Q: What does r2SCAN+rVV10 with HSE06 band edges give for tetragonal ZrO$_{2}$(100) on orthorhombic V$_{2}$MoO$_{8}$(010)?
A: The valence offset (film less substrate) is -0.419 eV and the conduction offset (film less substrate) is 3.33 eV.

Q: What does r2SCAN give for orthorhombic HfAlGe (Cmcm) (+0.75% biaxial strain in the (001) plane)?
A: The density of states within about 0.2 eV of the Fermi level is 0.397 states/eV per atom, the energy relative to the unstrained cell is 0.880 meV/atom and the mean in-plane stress, positive in tension is 1.172 GPa.

Q: What does r2SCAN+rVV10 give for monoclinic CsAgTeS$_{3}$ (P2$_{1}$/c)?
A: The mean on site force constant (Cs) is 29 N/m, the mean on site force constant (Ag) is 42 N/m, the mean on site force constant (Te) is 208 N/m and the mean on site force constant (S) is 100 N/m.

Task: estimate the r2SCAN+rVV10 result for C8H8DyNO9 (P-1).
Answer: electron mass (at 16° from [10−1]) 3.2 m_e, electron mass (at 12° from b) 4.9 m_e and electron mass (at 18° from [1−11]) 5.9 m_e

Q: What does HSE06 give for perovskite GdVO$_{3}$?
A: The theoretical band gap is 2.33 eV.

Q: What does r2SCAN give for LiNbO3-type ZnGeO3 (R3c)?
A: The rms displacement along one axis at 298 K (Zn) is 0.074 Å, the rms displacement along one axis at 298 K (Ge) is 0.053 Å and the rms displacement along one axis at 298 K (O) is 0.068 Å.

Task: estimate the r2SCAN+rVV10 shifted to the HSE06 gap result for C7H5CuN4S (P21/c).
Answer: theoretical onset above band gap 0.05 eV, onset of direct absorption at 10 per μm 2.76 eV, direct absorption at 589 nm 0.00 per μm and efficiency of an ideal solar cell 0.5 μm thick by direct absorption 10.9 %

Q: What does PET-OMAD-S (machine-learned potential) give for tetragonal CaAg$_{2}$SnTe$_{4}$ (I$\bar{4}$2m)?
A: The lowest optical phonon at the zone centre (negative if imaginary) is 20.79 cm⁻¹.

Task: estimate the r2SCAN with HSE06 band edges result for a vacancy on the O sublattice (V$_\text{O}$) in tetragonal LaCuOS (lanthanum copper oxysulfide) (P4/nmm) (remark: further charges may be stable).
Answer: transition level above valence band (+2/+1) 1.31 eV, transition level below conduction band (+2/+1) 1.58 eV, transition level above valence band (+1/0) 2.21 eV and transition level below conduction band (+1/0) 0.68 eV

Q: What does r2SCAN give for monoclinic La$_{2}$P$_{4}$O$_{13}$ (lanthanum tetraphosphate) (C2/c)?
A: The mean on site force constant (La) is 206 N/m, the mean on site force constant (P) is 1024 N/m and the mean on site force constant (O) is 366 N/m.

Task: estimate the PET-OMat-S+D3(BJ) (machine-learned potential) result for rhombohedral Li$_{2}$HCl (R$\bar{3}$m).
Answer: formation energy -1.20 eV/atom

Task: estimate the r2SCAN result for Sr3Pd2Au (Cmmm).
Answer: nearest neighbours (Sr–Pd) 3.20 Å and nearest neighbours (Sr–Au) 3.25 Å